rutile chromium(IV) oxide, double counting: following, bands: r2scan, kelvin: 600 by r²SCAN+DMFT at 600 K => sensitivity of the electrical resistivity to a factor-of-ten decrease in the assumed scattering rate 7 %, paramagnetic-state power factor at 600 K from dynamical mean-field theory 0.2 μW/(cm K²), electronic thermal conductivity κ_e in the paramagnetic state at 600 K from DMFT 2.9 W/m·K
Fe2Ga [Pnma] by r²SCAN+DMFT at 600 K with a fixed double counting => sensitivity of the electrical resistivity to a factor-of-ten decrease in the assumed scattering rate 4 %, paramagnetic-state power factor at 600 K from dynamical mean-field theory 0.1 μW/(cm K²), electronic thermal conductivity κ_e in the paramagnetic state at 600 K from DMFT 10.9 W/m·K
ScFe6Al6 [Immm] by r²SCAN+DMFT at 600 K with a fixed double counting => sensitivity of the electrical resistivity to a factor-of-ten decrease in the assumed scattering rate 9 %, paramagnetic-state power factor at 600 K from dynamical mean-field theory 0.0 μW/(cm K²), electronic thermal conductivity κ_e in the paramagnetic state at 600 K from DMFT 10.9 W/m·K
CuNi3O6 [P-1], double counting: following, bands: r2scan, kelvin: 600 by r²SCAN+DMFT at 600 K => sensitivity of the electrical resistivity to a factor-of-ten decrease in the assumed scattering rate 21 %, paramagnetic-state power factor at 600 K from dynamical mean-field theory 5.6 μW/(cm K²), electronic thermal conductivity κ_e in the paramagnetic state at 600 K from DMFT 3.1 W/m·K
Sr2LaFe2O7 [Cmme] by PBEsol+DMFT at 600 K => sensitivity of the electrical resistivity to a factor-of-ten decrease in the assumed scattering rate 4 %, electronic thermal conductivity κ_e in the paramagnetic state at 600 K from DMFT 1.3 W/m·K, paramagnetic-state power factor at 600 K from dynamical mean-field theory 0.0 μW/(cm K²)
Cr3MnAl2 [P4mm] by r²SCAN+DMFT at 600 K with a fixed double counting => sensitivity of the electrical resistivity to a factor-of-ten decrease in the assumed scattering rate 64 %